Task: estimate the isotropic Eliashberg theory in r2SCAN result for TiMo2 [P-3m1] (spin-orbit: if heavy).
Answer: isotropic Eliashberg T_c 1.8 K